Simulation summary

r²SCAN+U gives FeVMoO7 (No. 9) a cell volume V (40 atoms) of 763.2 Å³. PBE predicts that B4Al4NP7 (No. 8) has a cell volume V (Z = 2) of 478.0 Å³. PBE predicts that HoVB3C (No. 55) has a volume of the conventional unit cell (24 atoms) of 229.7 Å³. PBEsol gives NaBiSe2 (No. 166) a unit cell volume (hexagonal axes, Z = 3) of 316.7 Å³. r2SCAN predicts that Ba2AlNbO6 (No. 225) has a unit cell volume of 507.2 Å³ and a number of formula units Z of 4. optB86b-vdW predicts that TaW2MoS8 (No. 25) has a cell volume V (Z = 1) of 219.1 Å³ and a volume per atom of 18.26 Å³. PBE+D3(BJ) gives CuC2N2S2 (No. 2) (remark: not the ground state) a unit cell volume (Z = 1) of 118.7 Å³ and a volume per atom of 16.96 Å³. r²SCAN+rVV10 predicts that Ba3Sb2S7 (No. 15) has a unit cell volume (96 atoms) of 2774 Å³ and a volume per atom of 28.90 Å³.